First-principles data

As measured, Na6Fe2(CO3)4(SO4) (Fd-3) has a refractive index of 1.55 (at 589 nm, only one index listed).
Q: What does r2SCAN+U shifted to the HSE06 gap give for Na₆Fe₂(CO₃)₄(SO₄) (space group Fddd, no. 70)?
A: The long-wavelength index of refraction is 1.60, the ion-clamped dielectric constant is 2.56, the RI at 589 nm is 1.62, the double refraction at long wavelengths is 0.006, the birefringence at 589 nm is 0.007 and the Abbe coefficient is 50.

Task: estimate the r2SCAN meta-GGA result for V₂MoN₃ (space group R32, no. 155).
Answer: longitudinal sound velocity vl (polycrystalline) 9.802 km/s, transverse elastic wave velocity in the polycrystal 5.910 km/s and Debye temperature (elastic) 933.0 K

Q: What does r2SCAN meta-GGA give for MgZn₄SeS₄ (space group Cm, no. 8)?
A: The average volume per atom is 21 Å³/atom.

Q: What does r2SCAN meta-GGA give for Ag2Sc2TiS6 (space group P-31m)?
A: The ab-plane effective electron mass is 0.69 mₑ and the electron mass parallel to the c-axis is 1.1 mₑ.

Task: estimate the r2SCAN+U result for CaU(PO4)2 (space group Pnma).
Answer: 6d orbital population per U atom (occupied states) 1.4, U 6d-band center vs. VBM (occupied states) -5.23 eV, 5f orbital population per U atom (occupied states) 2.6, U 5f-band center vs. VBM (occupied states) -0.84 eV, 3p orbital population per P atom (occupied states) 1.0 and P 3p-band center vs. VBM (occupied states) -6.45 eV

Task: estimate the HSE06 (on a learned potential's structures, which DFT didn't relax again where its forces were small, with any size correction from that potential's own relaxations, and in HSE06's lattice) result for LiLa₂TaO₆ (space group P2₁/c, no. 14) (ion: Cu, by: interstitial, directions: 1) (remark: here with no correction for the supercell's size).
Answer: HSE06 migration barrier of interstitial Cu along the lowest-energy path 1.33 eV

Q: What does r2SCAN+rVV10 give for InHfSbS₅ (space group Pnma, no. 62)?
A: The net spin moment is 0.0 μB per atom.

Q: What does r2SCAN meta-GGA give for In₄BPSb₄ (space group R3m, no. 160)?
A: The C44 is 23.59 GPa, the polycrystalline Poisson's ratio ν (Hill average) is 0.293, the Vickers hardness HV from an empirical formula is 3.736 GPa, the longitudinal sound velocity vl (polycrystalline) is 3.921 km/s, the transverse elastic wave velocity in the polycrystal is 2.122 km/s and the Debye temperature (elastic) is 227.2 K.

Q: What does r2SCAN+U give for MnP3O9 (space group P212121)?
A: The energy above the convex hull is 9 meV/atom and the theoretical density is 3.17 g/cm3.

Q: What does HSE06 + SOC give for mobile holes (h⁺) in CuAlTe₂ (space group Pm, no. 6)?
A: The thermoelectric power (TEP) at 300 K with doping of 1e+18 per cubic centimetre is 386 uV/K, the thermoelectric power (TEP) at 300 K with doping of 1e+19 per cubic centimetre is 201 uV/K, the thermoelectric power (TEP) at 300 K with doping of 1e+20 per cubic centimetre is 86 uV/K and the thermoelectric power (TEP) at 300 K with doping of 1e+21 per cubic centimetre is 42 uV/K.

Q: What does r2SCAN+rVV10 with HSE06 band edges give for Li on Mg's site in MgZnSe2 (space group Pna21) (remark: further charges may be stable)?
A: The (0/1-) level relative to the valence band maximum is 0.61 eV and the (0/1-) level's depth below the conduction band minimum is 2.51 eV.

Q: What does r2SCAN + SOC give for mobile holes (h⁺) in ZnIn₂SnO₆ (space group R3, no. 146)?
A: The thermoelectric power (TEP) at 900 K with doping of 1e+18 per cubic centimetre is 895 uV/K, the thermoelectric power (TEP) at 900 K with doping of 1e+19 per cubic centimetre is 697 uV/K, the thermoelectric power (TEP) at 900 K with doping of 1e+20 per cubic centimetre is 499 uV/K and the thermoelectric power (TEP) at 900 K with doping of 1e+21 per cubic centimetre is 301 uV/K.